Compound & Space group & Functional & Formation enthalpy [eV per atom] \\
\hline
Ga$_2$B$_2$As$_2$PSb & No. 3 & optPBE-vdW & 0.07 \\